With r2SCAN, we obtain for MgTa2S4 [Imm2] (at 300 K) a frequency at which the normalised accumulated lattice thermal conductivity for 100 nm crystallites reaches 50% of 91 cm⁻¹ and a frequency at which the normalised accumulated lattice thermal conductivity for 100 nm crystallites reaches 90% of 133 cm⁻¹.
Calculations on tetragonal Al5IrSc [P4/mmm] with r2SCAN yield a calculated band gap of 0.0 eV.
Calculations on interstitial O in amorphous HfAl2O5 (mean over sites, Fermi level at the valence band's top, against O2 molecules) with HSE06 (remark: this method failed its lab check; a learned potential made the glass; the carrier often lies away from the defect) yield a defect formation energy (q = +1) of 0.04 eV.
With HSE06+D3(BJ), we obtain for InAlSe2Te [Cm] (-0.8% biaxial strain in the (001) plane) a density of states within about 0.2 eV of the Fermi energy of 0.047 states/eV per atom, an E_strain of 1.264 meV per atom and a mean in-plane normal stress in the tension-positive convention of -1.068 GPa.
Calculations on triclinic Fe3(SO4)2(OH)5·2H2O [P1] with r2SCAN+U+rVV10 yield a mean Bader effective charge Q_B of Fe of 2.01 e, a mean Bader effective charge Q_B of H of 0.64 e, a mean Bader effective charge Q_B of S of 4.09 e and a mean Bader effective charge Q_B of O of -1.33 e.
Calculations on monoclinic NbMg2N3 [C2/c] with r2SCAN yield a maximum phonon wavenumber of 845 cm⁻¹, a highest long-wavelength LO phonon frequency ω_LO of 845 cm⁻¹, a phonon band center of 411 cm⁻¹, a Debye temperature from the first moment of the phonon density of states of 789 K, a largest gap in the vibrational density of states (VDOS) of 0 cm⁻¹ and a ZPE of 76.5 meV per atom.
Calculations on ilmenite BiNaO3 with G0W0 with spin-orbit coupling yield a calculated band gap of 3.0 eV. In the lab, it shows a band gap of 2.62 eV.
With r2SCAN+rVV10, we obtain for cubic Ni4RhTi [F-43m] a density of states within about 0.4 eV of the Fermi energy of 1.244 states/eV per atom.
Calculations on tetragonal Cu3ScY2 [P4/mmm] with MACE-MPA-0 (machine-learned potential) yield a C44 of 40.68 GPa, an isotropic Poisson ratio (VRH) of 0.279, a speed of sound (longitudinal, polycrystalline) of 4.601 km/s, a polycrystalline shear wave velocity of 2.546 km/s and a Debye temperature from elastic wave velocities of 311.1 K.
With r2SCAN+rVV10, we obtain for tetragonal GaAgGeSe4 [I-4] a principal component of the electric field gradient at the silver site of 3.29 ×10²¹ V/m², an asymmetry parameter η of the Ag EFG tensor of 0.00, a principal component of the electric field gradient at the gallium site of -0.41 ×10²¹ V/m², an asymmetry parameter η of the Ga EFG tensor of 0.00, an absolute value of the nuclear quadrupole coupling constant of gallium of 1.71 MHz and a highest NQR transition frequency for Ga of 0.855 MHz.
With r2SCAN, we obtain for an oxygen–hafnium divacancy in orthorhombic HfO2 [Pca2_1] (remark: the host may rearrange around v_Hf–v_O(0)) a metastable ε(0/−1) − E_v of 0.57 eV.
Calculations on Y3Co2In3 [C2/m] with r2SCAN yield an Y 4d contribution to N(E_F) in states per eV per Y atom of 0.62, a Co 3d contribution to N(E_F) in states per eV per Co atom of 0.40, an In 5s contribution to N(E_F) in states per eV per In atom of 0.016 and an In 5p contribution to N(E_F) in states per eV per In atom of 0.26.
Calculations on monoclinic NpRb3F6 [C2] with r2SCAN yield a conduction-band effective mass of 0.56 m_0.
Calculations on Ge on Si's site next to a vacancy of Si in 4H-SiC [P63mc] with HSE06 (remark: Ge_Si–v_Si(-4) may not be converged; Ge_Si–v_Si can rearrange into a lower defect; at or just beyond a band edge in HSE06) yield an ε(−3/−4) − E_v of 3.14 eV and an E_c − ε(−3/−4) of 0.00 eV.
Calculations on the rock salt-type CaO (001)–Li (110) interface with r2SCAN+rVV10 (remark: this method failed a lab check: a work of adhesion's change between two substrates) yield an ideal work of separation (W_sep) of 0.64 J/m^2, a W_adh (upper limit 2 × metal surface energy) of 0.64 J/m^2 and a Young–Dupré contact angle of 80 °.
Calculations on alpha-TbB3O6 with r2SCAN yield an ε_∞ of 3.15, an ionic dielectric constant of 5.63, a refractive index n of 1.77, a birefringence Δn of 0.082, a R (below E_g) of 0.078 and a high-frequency polarizability α_∞ of 9.55 Å³ per formula unit.
With M11, we obtain for tetragonal BiCu2LaO2Se2 [P4mm] a calculated largest energy gap near the Fermi level of 5.618 eV and a calculated HOMO-LUMO energy gap ΔE_HL of 5.618 eV.
Calculations on HfZrCo2As2 [P-4m2] with PET-OMat-S (machine-learned potential) yield a lowest zone-center optical phonon frequency (negative if imaginary) of 119.2 cm⁻¹.
Calculations on the monoclinic WRb2Br6 (20-1) surface [C2/m] (outermost layer RbBr3, subsurface W, from the bulk band edges) with r2SCAN+U+rVV10 yield a CBM depth below vacuum of 4.6 eV.
Calculations on tetragonal Ir6MnV [P4/mmm] with r2SCAN + spin-orbit coupling yield an orbital moment per V atom (M ∥ c) of 0.013 Bohr magnetons, an orbital moment per Mn atom (M ∥ c) of 0.101 Bohr magnetons, a m_orb(V) for M ∥ a of -0.006 Bohr magnetons and a m_orb(Mn) for M ∥ a of 0.064 Bohr magnetons.
With r2SCAN+U, we obtain for Ni3Mn3Te2O16 [Cm] a distance to the convex hull of 109 meV per atom, a theoretical density of 5.42 g/cm^3 and a formation enthalpy with spin-orbit coupling of -1.311 eV/atom.
Calculations on monoclinic Nb2Cr2BaO11 [C2] with HSE06 yield a size of the largest magnetic moment inside any chromium atomic sphere of 0.74 Bohr magnetons.
With r2SCAN, we obtain for Sc2ZrInO [P4/mmm] an interband part of Im ε(ω) at a photon energy of 0.5 eV of 36, an interband part of Im ε(ω) at a photon energy of 0.75 eV of 25, an interband part of Im ε(ω) at a photon energy of 1 eV of 22, an interband part of Im ε(ω) at a photon energy of 1.25 eV of 19, an interband part of Im ε(ω) at a photon energy of 1.5 eV of 19 and an interband part of Im ε(ω) at a photon energy of 2 eV of 22.
Calculations on cubic TiCu3LiS4 [P-43m] with r2SCAN yield a nearest-neighbour bond length d(Ti–S) of 2.27 Å, a nearest-neighbour bond length d(Cu–S) of 2.34 Å and a nearest-neighbour bond length d(Li–S) of 2.47 Å.